Simulation summary

r²SCAN predicts that TaGaF$_{6}$ (space group Fm$\bar{3}$m, #225) has a density ρ of 3.26 g/cm^3.